Calculated properties

At the PBEsol+SOC level, NiAs-type IrSn in P6$_3$/mmc shows a plasma energy (a) of 6.4 eV and a plasma energy (c) of 4.6 eV.